Calculated properties

r2SCAN meta-GGA predicts that Zr3Al3C5 [P63/mmc] has a N(E_F) of 0.083 per eV per atom.
r2SCAN meta-GGA gives LaCuSi3 [Cmmm, orthorhombic] a N(E_F) of 0.22 per eV per atom.
r2SCAN meta-GGA predicts that NaLi4Pa3Se8 [R-3m, rhombohedral] has a N(E_F) of 0.41 per eV per atom.
r2SCAN meta-GGA gives ZrFe4B2 [P4_2/mnm, tetragonal] a N(E_F) of 0.52 per eV per atom.
r2SCAN meta-GGA predicts that NbWNi6 [Pmm2, orthorhombic] has a N(E_F) of 0.58 per eV per atom.
r2SCAN meta-GGA predicts that NiIr5 [Amm2] has a N(E_F) of 1.02 per eV per atom.
r2SCAN+rVV10 gives MgTi3S6 [P-3m1, trigonal] a N(E_F) of 0.29 per eV per atom.
r2SCAN meta-GGA predicts that YMg11Cu [C2/m, monoclinic] has a N(E_F) of 0.36 per eV per atom.
r2SCAN+rVV10 gives GeS [Amm2, orthorhombic] a N(E_F) of 0.051 per eV per atom.
r2SCAN+rVV10 gives Sr3CaRh [C222_1, orthorhombic] a N(E_F) of 0.64 per eV per atom.
r2SCAN+rVV10 predicts that La8Ge3Sb3 [C2, monoclinic] has a N(E_F) of 0.89 per eV per atom.
r2SCAN meta-GGA gives Ba2Ag3AuGa4 [P-4m2, tetragonal] a N(E_F) of 0.57 per eV per atom.
r2SCAN meta-GGA predicts that NbRh5Ge [P4/mmm, tetragonal] has a N(E_F) of 0.57 per eV per atom.
r2SCAN meta-GGA gives Zn7Ga3 [C2/m] a N(E_F) of 0.22 per eV per atom.
r2SCAN meta-GGA gives YScAu4Ga2 [R-3m, rhombohedral] a N(E_F) of 0.42 per eV per atom.
r2SCAN meta-GGA gives ScCu2Si2 [I4/mmm, tetragonal] a N(E_F) of 0.20 per eV per atom.